HSE06 hybrid DFT run on α-quartz silicon dioxide (P3221), carbon–gallium complex (C(O)–Ga(Si)) (remark: C_O–Ga_Si(+3) can rearrange into a lower defect; C_O–Ga_Si(+3) may not be converged; C_O–Ga_Si can rearrange into a lower defect; the host may rearrange around C_O–Ga_Si(+3); shallow levels aren't counted) finished: highest thermodynamically stable charge state = 3 e